Simulation summary

r²SCAN run on MgZrPd2Zn2 (P-3m1) finished: reflectivity at 450 nm = 50 %, reflectivity at 550 nm = 48 %, reflectivity at 633 nm = 52 %, reflectivity at 650 nm = 56 %
r²SCAN run on Ni2Ru4Pt3 (C2/m) finished: reflectivity at 450 nm = 76 %, reflectivity at 550 nm = 77 %, reflectivity at 633 nm = 78 %, reflectivity at 650 nm = 79 %
r²SCAN run on LaIrGa (P-62m) finished: reflectivity at 450 nm = 53 %, reflectivity at 550 nm = 49 %, reflectivity at 633 nm = 54 %, reflectivity at 650 nm = 55 %
r²SCAN run on La2AgAuZn4 (Amm2) finished: reflectivity at 450 nm = 54 %, reflectivity at 550 nm = 62 %, reflectivity at 633 nm = 59 %, reflectivity at 650 nm = 58 %
r²SCAN run on ZnIn2Ga (P4/mmm) finished: reflectivity at 450 nm = 92 %, reflectivity at 550 nm = 92 %, reflectivity at 633 nm = 92 %, reflectivity at 650 nm = 92 %
r²SCAN run on NiIr3B3 (R-3) finished: reflectivity at 450 nm = 45 %, reflectivity at 550 nm = 51 %, reflectivity at 633 nm = 54 %, reflectivity at 650 nm = 55 %
r²SCAN run on Fe2AlSi (Pm-3m) finished: reflectivity at 450 nm = 41 %, reflectivity at 550 nm = 49 %, reflectivity at 633 nm = 46 %, reflectivity at 650 nm = 45 %
r²SCAN run on SrCuSn6 (P4/mmm) finished: reflectivity at 450 nm = 67 %, reflectivity at 550 nm = 69 %, reflectivity at 633 nm = 71 %, reflectivity at 650 nm = 71 %
r²SCAN run on ScMnRh2 (P4/mmm) finished: reflectivity at 450 nm = 44 %, reflectivity at 550 nm = 48 %, reflectivity at 633 nm = 52 %, reflectivity at 650 nm = 54 %
r²SCAN run on Mg5AuGa2 (Pbam) finished: reflectivity at 450 nm = 79 %, reflectivity at 550 nm = 80 %, reflectivity at 633 nm = 79 %, reflectivity at 650 nm = 79 %
r²SCAN run on BaAg2InSn (Imm2) finished: reflectivity at 450 nm = 52 %, reflectivity at 550 nm = 61 %, reflectivity at 633 nm = 50 %, reflectivity at 650 nm = 48 %